CuDy2Ge4O12 [P-1]
functional: r2SCAN+U
M_tot (excl. 4f): 1 μB per formula unit
magnetization excluding 4f moments: 0.047 T

TlCaPS4 [P21/m]
functional: r2SCAN+rVV10
calculated minimum direct band gap with spin-orbit coupling: 2.34 eV

Pd2ZrSi2 [Cmc21]
functional: r2SCAN
spectral reflectance R(λ) at 450 nm: 44 %
spectral reflectance R(λ) at 550 nm: 47 %
spectral reflectance R(λ) at 633 nm: 49 %
spectral reflectance R(λ) at 650 nm: 50 %

LaMn2Si2 [I4/mmm], (001) surface
functional: r2SCAN
γ_surf: 1.47 J/m2

amorphous Si-Al-La-O (cation ratio Si:Al:La = 77:13:10)
functional: r2SCAN+rVV10
remark: a learned potential made the glass; the cells have voids
high-frequency relative permittivity (ε_∞): 2.44
static dielectric constant ε_0: 5.69

Tl2CrNp2S6 [C2/m]
functional: r2SCAN+rVV10
electric field gradient (EFG) V_zz at thallium nuclei: -8.77 ×10²¹ V/m²
electric field gradient (EFG) V_zz at chromium nuclei: -1.01 ×10²¹ V/m²
Cr quadrupolar coupling magnitude: 3.66 MHz
highest zero-field quadrupole resonance frequency of the Cr nuclei: 1.83 MHz

Ge3S2Se4 [P-3m1]
functional: optB88-vdW
electronic DOS in a window of about ±0.2 eV centered on the Fermi energy: 0.163 states/eV per atom

La2GaTe [R-3m], (11-20) surface, 10.8 Å film
functional: r2SCAN+SOC
work function Φ: 2.62 eV

amorphous ZrSiO4, chlorine substitutional on oxygen (Cl_O), mean value for the sites sampled
functional: HSE06
remark: this method failed its lab check; a learned potential made the glass; only 2 of 6 sites gave a value
effective correlation energy U for charge state 0: -0.91 eV

Mn7Sb10O18I8 [P-1]
functional: r2SCAN+U+rVV10
exfoliation energy (E_exf): 16.8 meV Å⁻²

RhCoAsO6 [P-31c]
functional: r2SCAN+U
plasma energy: 0.33 eV
RMS Fermi velocity: 1.22 ×10⁵ m/s
ρ_0λ product: 611 ×10⁻¹⁶ Ω m²
minimum plasma frequency: 0.22 eV
maximum Drude plasma frequency: 0.37 eV
best-axis ρλ: 508 ×10⁻¹⁶ Ω m²

amorphous Te-Se-Sb-As (31 at.% Se, 19 at.% Sb and 12 at.% As, balance Te)
functional: r2SCAN+rVV10
remark: a learned potential made the glass
average Born dynamical charge of arsenic: 1.45 e
average Born dynamical charge of antimony: 3.51 e
average Born dynamical charge of selenium: -2.05 e
average Born dynamical charge of tellurium: -0.55 e

MgHg2CdTe4 [I-42m], (110) surface
functional: r2SCAN
γ_surf: 0.23 J/m2

Zn2SnO4(101) [spinel (111)] with an InGaN2(100) [wurtzite (11-20)] overlayer
functional: r2SCAN+rVV10 with HSE06 band edges
valence band discontinuity ΔE_v (positive if higher in the film): 1.76 eV
conduction band discontinuity ΔE_c (positive if higher in the film): 0.54 eV

(110) BiAg5Mg4 surface [P4/mmm], film thickness 9.5 Å
functional: HLE17
electronic DOS in a window of about ±0.2 eV centered on the Fermi energy: 0.334 states/eV per atom

Ag3(AsF6)F2 [C222]
functional: r2SCAN+rVV10
conduction-band effective mass: 0.72 m₀